Calculated properties

crystal; symmetry; theory; result
rhombohedral As2Au3CsRb2; No. 166; r²SCAN; "volume of the unit cell (hexagonal axes) 748.1 Å³; number of formula units Z 3"
monoclinic Ba3Ge3Pb2SiSr3; No. 5; r²SCAN; "volume of the unit cell 808.5 Å³; number of formula units Z 2"
rhombohedral AsLiTe2Ti2; No. 166; r2SCAN+rVV10; volume of the unit cell (hexagonal axes, Z = 3) 372.8 Å³
orthorhombic Cu2F6Mg; No. 58; r²SCAN; "volume of the unit cell (Z = 2) 213.1 Å³; volume per atom 11.84 Å³"
rhombohedral Ca3N2 (tricalcium dinitride); No. 167; r²SCAN; volume of the unit cell (hexagonal axes, 30 atoms) 543.0 Å³
cubic CdPd7; No. 225; r2SCAN+SOC; volume of the unit cell (32 atoms) 491.4 Å³
tetragonal FrLiPo; No. 129; PET-MAD-S 1.6 (machine-learned potential); volume of the unit cell (6 atoms) 235.5 Å³
monoclinic O8Ta2Zn3; No. 15; HSE; "volume of the unit cell (52 atoms) 643.2 Å³; volume per atom 12.37 Å³"
tetragonal C2NbTi; No. 123; GGA-PBEsol; volume of the unit cell (Z = 1) 42.02 Å³
orthorhombic InN3Sc2; No. 71; GGA-PBEsol; "volume of the unit cell 139.2 Å³; number of formula units Z 2"
half-Heusler AuLiSb; -; GGA-PBEsol; "volume of the unit cell 253.5 Å³; number of atoms in the cell 12"
monoclinic C3Cr4Ga3V2; No. 15; r²SCAN; volume of the unit cell (Z = 4) 551.5 Å³
NaCl-type caesium fluoride; -; AM05; "volume of the unit cell (8 atoms) 221.7 Å³; volume per atom 27.71 Å³"
Nb6VPt; Pm-3; PET-OMat-S (machine-learned potential); volume of the unit cell (8 atoms) 140.5 Å³
Sc3AlC4; Immm; r²SCAN; volume of the unit cell (Z = 2) 185.0 Å³
orthorhombic As3Ga5P2; No. 36; HSE; "volume of the unit cell 875.6 Å³; number of formula units Z 4"